DFT results

formula & symmetry & functional & result \\
\hline
B5P2As2Sb & R3m & HISS & unit cell volume (hexagonal axes, Z = 3) 403.0 Å³ \\
NaAsS2 & P21/c & r²SCAN+D4 & unit cell volume 367.0 Å³; number of atoms in the cell 16 \\